Simulation summary

Within HSE, cubic MnKCs₂F₆ is found to have a total spin moment of 4.0 μB/formula unit. Within HSE, RbCs₂AsF₆ [Fm3̄m] is found to have a total magnetic moment per formula unit of 0.00 μB.